Calculated properties

formula & space group & functional & result \\
\hline
Ba2CrCl6 & P21/c & r²SCAN+U+rVV10 & Cr NQCC (absolute value) 22.3 MHz; highest NQR transition frequency for Cr 11.2 MHz \\
Cr$_3$Co$_2$N (chromium cobalt nitride) & P4$_1$32 & r2SCAN meta-GGA & Co NQCC (absolute value) 24.5 MHz; highest NQR transition frequency for Co 5.19 MHz; N-site V$_{zz}$ -0.57 ×10²¹ V/m²; EFG asymmetry (N) 0.16; N NQCC (absolute value) 0.282 MHz; highest NQR transition frequency for N 0.223 MHz \\
Sr-Zn-Bi compound SrZn$_2$Bi$_2$ & P-3m1 & r²SCAN+rVV10 & Zn NQCC (absolute value) 1.32 MHz; highest NQR transition frequency for Zn 0.396 MHz; Bi-site V$_{zz}$ -13.5 ×10²¹ V/m²; EFG asymmetry (Bi) 0.00; Bi NQCC (absolute value) 138 MHz; highest NQR transition frequency for Bi 23.0 MHz \\
Cs5NaAs2 & P63/mmc & r²SCAN+rVV10 & As NQCC (absolute value) 24.7 MHz; highest NQR transition frequency for As 12.4 MHz \\
La-Zr-Zn compound La$_2$ZrZn & P4mm & r2SCAN meta-GGA & Zn NQCC (absolute value) 2.83 MHz; highest NQR transition frequency for Zn 0.849 MHz \\
Mo2Ga & I4/mmm & r2SCAN meta-GGA & Ga NQCC (absolute value) 20.0 MHz; highest NQR transition frequency for Ga 9.98 MHz \\
C$_{10}$H$_{17}$Cl$_3$CuN$_4$O & P-1 & r²SCAN+rVV10 & O NQCC (absolute value) 8.51 MHz; highest NQR transition frequency for O 2.33 MHz \\
SrN$_2$Br$_2$ & C2/m & r²SCAN+rVV10 & N NQCC (absolute value) 5.65 MHz; highest NQR transition frequency for N 4.24 MHz; Br-site V$_{zz}$ -3.21 ×10²¹ V/m²; EFG asymmetry (Br) 0.09; Br NQCC (absolute value) 23.9 MHz; highest NQR transition frequency for Br 12.0 MHz \\
BaEuMgTe$_3$ (barium europium magnesium telluride) & Cmcm & r²SCAN+rVV10 & Eu NQCC (absolute value) 31.5 MHz; highest NQR transition frequency for Eu 9.24 MHz; Mg-site V$_{zz}$ -0.73 ×10²¹ V/m²; EFG asymmetry (Mg) 0.68; Mg NQCC (absolute value) 3.51 MHz; highest NQR transition frequency for Mg 0.980 MHz \\
CuZn$_2$F$_8$ (copper zinc fluoride) & C2/m & r2SCAN meta-GGA & Zn NQCC (absolute value) 5.63 MHz; highest NQR transition frequency for Zn 1.69 MHz \\
TiNbTe$_4$ (titanium niobium telluride) & P2/m & r²SCAN+rVV10 & Nb NQCC (absolute value) 55.7 MHz; highest NQR transition frequency for Nb 9.25 MHz \\
La-Pd-Ga compound La$_2$PdGa$_{12}$ & P4/nbm & r2SCAN meta-GGA & Pd NQCC (absolute value) 8.14 MHz; highest NQR transition frequency for Pd 2.44 MHz \\
LiSi2B & P42/nmc & r2SCAN meta-GGA & B NQCC (absolute value) 0.296 MHz; highest NQR transition frequency for B 0.149 MHz \\
Ta-Nb-Co compound Ta$_3$NbCo$_2$ & Fmm2 & r2SCAN meta-GGA & Co NQCC (absolute value) 9.32 MHz; highest NQR transition frequency for Co 1.98 MHz \\
RbAc$_2$CoO$_5$ (rubidium actinium cobalt oxide) & P4/mbm & r²SCAN+U & Co NQCC (absolute value) 162 MHz; highest NQR transition frequency for Co 34.6 MHz; Ac-site V$_{zz}$ 25.8 ×10²¹ V/m²; EFG asymmetry (Ac) 0.06 \\
CsK$_2$ScI$_6$ (cesium potassium scandium iodide) & R3 & r²SCAN+rVV10 & Sc NQCC (absolute value) 1.00 MHz; highest NQR transition frequency for Sc 0.215 MHz \\